First-principles data

Formula & Space group & Theory & Result \\
\hline
KTbGeS$_4$ & P2$_1$ & r²SCAN+rVV10 and r²SCAN & Raman shift of the strongest line 384 cm-1; area percentage of the strongest Raman peak 21; scattering efficiency of the strongest Raman-active phonon 430 ×10⁻⁹ per cm per sr; spectrally integrated Raman efficiency (all bands) 2100 ×10⁻⁹ per cm per sr; Tr(ε$_∞$)/3 4.57 \\
ZrMnZn$_{11}$ & C2/m & r²SCAN & elastic constant C$_{11}$ 152 GPa; elastic constant C$_{12}$ 77.1 GPa; elastic constant C$_{13}$ 59.1 GPa; elastic constant C$_{22}$ 160 GPa; elastic constant C$_{23}$ 88.6 GPa; elastic constant C$_{33}$ 178 GPa \\